DFT results

At the r2SCAN+rVV10 level, Li3ScI6 (C2) shows a m_e* at 8° from a of 2.8 mₑ, a conduction-band effective mass along b of 3.9 mₑ and a m_e* at 8° from the ab-plane normal of 4.1 mₑ. According to r2SCAN+rVV10, α-Tl2Te2O5 has a conduction-band effective mass along b of 0.45 mₑ, a m_e* (17° from [001]) of 0.68 mₑ and an electron eff. mass (17° off the (100) normal) of 1.1 mₑ. According to r2SCAN, HfCaO3 (I4/mcm) has an electron effective mass in the ab plane of 1.1 mₑ and an electron effective mass m_e* along the c direction of 0.60 mₑ. According to r2SCAN, RuPuF6 (P-1) has a [1−1−1]-direction electron mass of 4.9 mₑ. According to r2SCAN, BiSrO2Cl (Cmcm) has an electron effective mass m_e* along the c direction of 0.46 mₑ, an electron effective mass along a of 0.59 mₑ and a conduction-band effective mass along b of 3.3 mₑ. According to r2SCAN+rVV10, C6H10S (C2/c) has a conduction-band effective mass along b of 0.78 mₑ, an electron effective mass along a direction 9° from [10−1] of 1.4 mₑ and an electron effective mass along a direction 25° from [101] of 2.4 mₑ. According to r2SCAN, Ti6Ba2O11N2 (C2/m) has a conduction-band effective mass along b of 1.6 mₑ and an electron effective mass along a direction 20° from [101] of 23 mₑ. At the r2SCAN+U level, Mn3OF8 (Cc) shows an electron effective mass along a direction 16° from [10−1] of 2.3 mₑ, an electron effective mass along a direction 9° from [101] of 6.6 mₑ and a conduction-band effective mass along b of 7.5 mₑ. At the r2SCAN+rVV10 level, K2[B(OH)3](C2O4) (Pnma) shows an electron effective mass m_e* along the c direction of 2.6 mₑ, an electron effective mass along a of 2.9 mₑ and a conduction-band effective mass along b of 5.7 mₑ. According to r2SCAN+rVV10, PaPdNaTe3 (Cmcm) has an electron effective mass along a of 6.3 mₑ. According to r2SCAN, PaMgSrN3 (P21/m) has a m_e* at 3° from a of 2.0 mₑ, a conduction-band effective mass along b of 3.0 mₑ and a m_e* at 3° from the ab-plane normal of 8.1 mₑ. At the r2SCAN level, monoclinic Mo3Eu2O12 shows an electron eff. mass (3° off the (100) normal) of 21 mₑ and a m_e* (3° from [001]) of 35 mₑ. According to r2SCAN, V2BaO6 (C222) has a conduction-band effective mass along b of 2.1 mₑ, an electron effective mass along a of 4.4 mₑ and an electron effective mass m_e* along the c direction of 13 mₑ. At the r2SCAN level, ZnCaAs (C2/m) shows a conduction-band effective mass along b of 0.26 mₑ, a m_e* at 8° from a of 0.31 mₑ and a m_e* at 8° from the ab-plane normal of 2.5 mₑ. At the r2SCAN+rVV10 level, TcLi2Br6 (R-3) shows an electron effective mass in the ab plane of 5.5 mₑ and an electron effective mass m_e* along the c direction of 5.8 mₑ. According to r2SCAN+U, Mn3ZnF8 (C222) has an electron effective mass m_e* along the c direction of 0.55 mₑ, a conduction-band effective mass along b of 0.56 mₑ and an electron effective mass along a of 0.61 mₑ.